1. CuSe2 on 4H-SiC(0001): DFT-r2SCAN γ_int 1.17 J m-2
2. ScPd3 on ZnSe(110): DFT-r2SCAN γ_int 0.02 J m-2
3. RuAl on InGaAs2(001): DFT-r2SCAN γ_int 1.20 J m-2
4. Ti3Pt5 on AlN(000-1): DFT-r2SCAN γ_int 2.25 J m-2